Simulation summary

MACE-MPA-0 (machine-learned potential) run on LaLu₂Y₃Bi₆ [C2/m, monoclinic] finished: cell volume V (Z = 2) = 769.6 Å³
r2SCAN run on BaRhCu₂ [R3m, rhombohedral] finished: cell volume V (hexagonal axes) = 261.4 Å³, number of atoms in the cell = 12
PET-OMAD-S (machine-learned potential) run on VMo2NbSe8 [P2/m] finished: cell volume V (Z = 1) = 227.3 Å³, volume per atom = 18.94 Å³
r2SCAN+rVV10 run on SrBe(CN₂)₂ [Pnma, orthorhombic] finished: cell volume V = 404.8 Å³, number of atoms in the cell = 32, volume per atom = 12.65 Å³
PBE run on aluminum niobate (AlNbO₄) [Pmn2₁, orthorhombic] finished: cell volume V (Z = 2) = 161.6 Å³
HSE06 run on Li₃NbS₂Se₂ [Cc, monoclinic] finished: cell volume V (32 atoms) = 940.7 Å³
PBE run on ScTi6Ta [P-6m2] finished: cell volume V (Z = 1) = 145.2 Å³
r2SCAN run on Y2HfAg [P4/mmm] finished: cell volume V (Z = 1) = 101.0 Å³
r2SCAN+rVV10 run on Ba₃CeTe₇ [Imm2, orthorhombic] finished: cell volume V = 832.3 Å³, number of atoms in the cell = 22
r2SCAN+rVV10 run on Ta2NO7 [P-1] finished: cell volume V = 496.8 Å³, number of formula units Z = 4, volume per atom = 12.42 Å³
r2SCAN run on Sn₅Si [P1̄, triclinic] finished: cell volume V (12 atoms) = 389.0 Å³
PBEsol run on AgHf2N3 [R-3m] finished: cell volume V (hexagonal axes, Z = 3) = 242.1 Å³, volume per atom = 13.45 Å³
r2SCAN run on LiNiH₃ [Pm3̄m, cubic] finished: cell volume V (5 atoms) = 33.25 Å³
r2SCAN run on strontium nickelate (SrNiO₃) [Pm3̄m, cubic] finished: cell volume V = 54.75 Å³, number of atoms in the cell = 5, volume per atom = 10.95 Å³
MACE-MPA-0 (machine-learned potential) run on LaYSc₂O₆ [P3m1, trigonal] finished: cell volume V (10 atoms) = 132.5 Å³, volume per atom = 13.25 Å³
HSE06+D3 run on trifluorosulfonium tetrafluoroborate ((SF₃)(BF₄)) [P4̄, tetragonal] finished: cell volume V (Z = 4) = 565.2 Å³, volume per atom = 15.70 Å³